Computed values

r2SCAN+U run on GaGeMoO6 in P4_2nm finished: Pugh's ratio B/G = 1.89, longitudinal sound velocity = 8.31 km s⁻¹, speed of sound (transverse waves) = 4.63 km s⁻¹, Debye velocity = 5.15 km s⁻¹, T_D = 709 K, minimum lattice thermal conductivity κ_min = 2.1 W m-1 K-1
r²SCAN run on Pt3Cd2Ga in R-3m finished: average QTAIM atomic volume of Pt = 19.6 Å3, average QTAIM atomic volume of Cd = 16.2 Å3, average QTAIM atomic volume of Ga = 11.5 Å3
r2SCAN with HSE06 band edges run on MgTi2O2(PO4)2 in P2_1/c, Er_Mg, in the growth environment that most promotes this defect (remark: further charges may be stable) finished: ΔH_f (E_F = E_VBM + E_g/2) = 0.47 eV
r²SCAN run on Pt4AlSnGe2 in Cmc2_1 finished: E_f = -0.63 eV atom⁻¹
PBEsol run on Ca4GeS5 in I4 finished: cell volume per atom = 22.0 Å³/atom
r²SCAN run on Sr2Ag3Ga in Fmmm finished: ⟨q_Bader⟩(Sr) = 1.39 e, ⟨q_Bader⟩(Ag) = -0.77 e, ⟨q_Bader⟩(Ga) = -0.48 e
r²SCAN run on NiPt5Cu4 in P4/mmm finished: d ln M/d ln V = 0.19, B = 216 GPa
PBEsol run on W2MoCo in R-3m finished: E_f = 0.36 eV atom⁻¹
r²SCAN run on La2ScCu3Ge4 in P-4m2 finished: absorptive part ε_2 of the interband dielectric function averaged from 800 to 2500 nm = 25
HSE06 run on wurtzite InP in P6_3mc, +1.5% [0001]/[1-100] shear strain finished: average distance from each atom to its closest neighbor = 2.549 angstrom, shortest bond length from P to its first coordination sphere = 2.548 angstrom, distance from P to its farthest first-shell neighbor = 2.560 angstrom
r2SCAN+rVV10 run on aluminum(111) [Fm-3m]/zinc metagermanate (0001) [R-3] finished: minimum atom–atom distance between film and substrate = 2.00 angstrom, interface dipole (ID) = 0.669 eV
r²SCAN run on Rb3TeF8 in I-42m finished: E_hull = 45 meV/atom, E_coh per atom = 3.52 eV atom⁻¹, calculated density = 4.16 g/cm^3, formation enthalpy with spin-orbit coupling = -2.550 eV atom⁻¹
r2SCAN+rVV10 run on CrPSe3S in C2/m, calculated at 600 K finished: κ_L along a = 3.3 W m-1 K-1, κ_L along b = 2.2 W m-1 K-1, κ_lat (c axis) = 0.58 W m-1 K-1
SevenNet-0 (machine-learned potential) run on TaW2Pb in Ama2 (remark: doubtful: it relaxed to a cell whose proportions differ from the given one's by over 8%) finished: cell volume per atom = 18.3 Å³/atom
r²SCAN run on Cr2Ir2CoNi in Pm finished: calculated bandgap = 0.00 eV
r²SCAN run on HfZr4N(21-1) in C2/c finished: E_vac − E_F = 3.31 eV